DFT results

SrPtIrO6 [P312, no. 149] was studied in GW (G₀W₀@r²SCAN), where its Z_VBM equals 0.69 and its quasi-particle pole strength at the conduction band bottom equals 0.67.
Mg2P2Se6 [R-3, no. 148] (at 300 kelvin) was studied in r²SCAN+rVV10, where its cutoff frequency for 50% of the phonon heat transport in 100 nm grains equals 52 1/cm and its cutoff frequency for 90% of the phonon heat transport in 100 nm grains equals 105 1/cm.
the IrO2 (110)/PdCoO2 (01-15) interface was studied in r²SCAN+rVV10, where its W_sep equals 1.97 J m-2, its minimum distance across the interface d_min equals 1.93 angstrom and its CPD equals 1.72 eV.
Within r²SCAN+SOC, Ca2PtAu [P2_1/m, no. 11] (remark: doubtful: it includes the strain energy of another functional's geometry) is found to have an enthalpy of formation of -0.90 eV/atom.
Within r²SCAN+rVV10, the KAgO (110)/AlInN2 (110) [wurtzite (10-10)] interface is found to have a W_sep of 0.99 J m-2, a minimum distance across the interface d_min of 2.30 angstrom and an interfacial dipole energy of -3.23 eV.
Cs2ReCl6 [Fm-3m, no. 225] was studied in r²SCAN+rVV10 and HSE06, where its static relative permittivity equals 5.0.
Within r2SCAN, YCu4Sn [F-43m, no. 216] is found to have a Bader volume averaged over Y sites of 14.5 Å³, a Bader volume averaged over Cu sites of 14.3 Å³ and a Bader volume averaged over Sn sites of 22.6 Å³.
Within r2SCAN, an indium substitutional on zinc in Zn2MnPN4 [Fmm2, no. 42] (substitution level 1/8) is found to have a calculated maximum gap around the Fermi energy of 1.106 eV and a calculated E_gap (HOMO-LUMO) of 0.000 eV.